Within PET-MAD-S 1.6 (machine-learned potential), Ge6Si3C in R3m is found to have a unit-cell volume (hexagonal axes) of 594.2 Å³ and a number of atoms in the cell of 30.

Within r2SCAN+D3, Al1 C3 Y3 in Pmma is found to have a cell volume (Z = 2) of 248.4 Å³ and a volume per atom of 17.74 Å³.

Within r2SCAN meta-GGA, orthorhombic perovskite ZnGeO$_{3}$ is found to have a unit cell volume (20 atoms) of 185.2 Å³ and a volume per atom of 9.260 Å³.

Within DFT-LDA, B2 ScRu in Pm$\bar{3}$m is found to have a conventional cell volume of 30.95 Å³ and a number of atoms in the cell of 2.

Ni4Fe4CoPd5 in Pm was studied in EAM (force field), where its cell volume V equals 178.0 Å³ and its number of formula units Z equals 1.

Cd3 S3 Se1 Zn1 in Amm2 was studied in DFT (PBE), where its volume of the unit cell (16 atoms) equals 405.6 Å³.

C1 Ge3 Si6 in Cm was studied in BEEF-vdW, where its unit cell volume (20 atoms) equals 385.4 Å³.

C1 N2 Nb2 Zr1 in P3m1 was studied in DFT (PBEsol), where its unit-cell volume equals 66.82 Å³, its number of formula units Z equals 1 and its volume per atom equals 11.14 Å³.

Within r2SCAN meta-GGA, alpha-Al$_{2}$O$_{3}$ in R$\bar{3}$c is found to have a volume of the conventional unit cell (hexagonal axes) of 254.4 Å³ and a number of formula units Z of 6.

Cd2 N4 Si1 Sn1 in Pmn2$_{1}$ was studied in r2SCAN meta-GGA, where its unit cell volume equals 217.4 Å³ and its number of formula units Z equals 2.

Within r2SCAN+rVV10, Pt2Cu2Mn in R-3m (remark: not the ground state) is found to have a conventional cell volume (hexagonal axes, Z = 3) of 205.2 Å³ and a volume per atom of 13.68 Å³.

N1 Sc2 Zn1 in Cmcm was studied in r2SCAN meta-GGA, where its unit cell volume (16 atoms) equals 242.5 Å³.

C1 In2 Ni6 in Fm$\bar{3}$m was studied in revTPSS, where its volume of the unit cell equals 418.8 Å³ and its number of atoms in the cell equals 36.

Within r2SCAN meta-GGA, B8P2As2Bi3Sb in Pm is found to have a cell volume V of 259.1 Å³ and a number of atoms in the cell of 16.

As1 In4 P1 Sb2 in Pm was studied in DFT (PBEsol), where its unit cell volume equals 244.0 Å³ and its number of formula units Z equals 1.

Within DFT (PBEsol), Al1 Au3 Ga2 Ti3 Zn3 in P$\bar{1}$ is found to have a volume of the unit cell of 184.1 Å³ and a number of atoms in the cell of 12.